Simulation summary

## barium oxide (10-10) (P6₃/mmc, No. 194), outermost layer BaO, subsurface BaO, from the bulk band edges
r2SCAN+rVV10 results
VBM depth below vacuum: 3.10 eV
experiment: BaO (Fm-3m): surface ionisation energy = 5 eV (photoemission threshold)

## Mo2N3 (Cm), interstitial H
DFT-r2SCAN results
H-induced change in net cell magnetic moment (one atom added): 1 μ_B